First-principles data

Task: estimate the r2SCAN+rVV10 result for rhombohedral LaHBrCl in R3m, No. 160.
Answer: distance to the next valence band 0.56 eV

Task: estimate the r2SCAN+rVV10 result for monoclinic SF6 (sulfur hexafluoride) in C2/m, No. 12.
Answer: distance to the next valence band 0.00 eV

Task: estimate the r2SCAN result for Sc3Cu3Bi4 in I-43d.
Answer: distance to the next valence band 0.00 eV

Q: What does r2SCAN give for Cu2MgSe2 in R-3m?
A: The distance to the next valence band is 0.00 eV.

Task: estimate the r2SCAN+rVV10 result for monoclinic Sr2CeThAs4 in P2/m, No. 10.
Answer: distance to the next valence band 0.00 eV

Q: What does r2SCAN+rVV10 give for Ge3As2Se6 in R-3m?
A: The distance to the next valence band is 0.37 eV.

Q: What does r2SCAN give for orthorhombic Li4Ba3P4 in Immm, No. 71?
A: The distance to the next valence band is 0.10 eV.

Q: What does r2SCAN+U give for orthorhombic Sr4CoTaO8 in Cmmm, No. 65?
A: The distance to the next valence band is 0.04 eV.

Q: What does r2SCAN+rVV10 give for monoclinic C8H15Cl3HgN2 in Cc, No. 9?
A: The distance to the next valence band is 0.13 eV.

Task: estimate the r2SCAN result for orthorhombic Pb3Y2Sn3S12 in Pmc2_1, No. 26.
Answer: distance to the next valence band 0.00 eV

Task: estimate the r2SCAN result for orthorhombic BaTeF6 in Fdd2, No. 43.
Answer: distance to the next valence band 0.00 eV

Task: estimate the r2SCAN+rVV10 result for triclinic C16H14N4NiO6S4 in P-1, No. 2.
Answer: distance to the next valence band 0.03 eV

Q: What does r2SCAN+rVV10 give for triclinic C9H9NO2S in P-1, No. 2?
A: The distance to the next valence band is 0.03 eV.

Task: estimate the r2SCAN+rVV10 result for triclinic NbCl4F in P-1, No. 2.
Answer: distance to the next valence band 0.00 eV

Q: What does r2SCAN give for Rb2AsOF5 in I4mm?
A: The distance to the next valence band is 0.00 eV.

Q: What does r2SCAN give for orthorhombic CaZn2Ti2O7 in Imm2, No. 44?
A: The distance to the next valence band is 0.51 eV.

Q: What does r2SCAN+rVV10 give for C6H22Cl4N2Sn in P-1?
A: The distance to the next valence band is 0.25 eV.

Task: estimate the r2SCAN result for rhombohedral Na2Pb(BO3)2 in R-3, No. 148.
Answer: distance to the next valence band 0.02 eV

Q: What does r2SCAN give for orthorhombic NaY(SeO3)2 in Pna2_1, No. 33?
A: The distance to the next valence band is 0.00 eV.

Task: estimate the r2SCAN result for CsPtIO6 in P312.
Answer: distance to the next valence band 0.12 eV

Task: estimate the r2SCAN+rVV10 result for trigonal Ba3PoSe2 in P-3m1, No. 164.
Answer: distance to the next valence band 0.00 eV

Q: What does r2SCAN+rVV10 give for hexagonal ZnTe (zinc telluride) in P6_422, No. 181?
A: The distance to the next valence band is 0.39 eV.

Task: estimate the r2SCAN+rVV10 result for cubic RbAg3ZrSe4 in P-43m, No. 215.
Answer: distance to the next valence band 0.00 eV

Q: What does r2SCAN give for trigonal Ac3ScRh2O9 in P-3m1, No. 164?
A: The distance to the next valence band is 0.00 eV.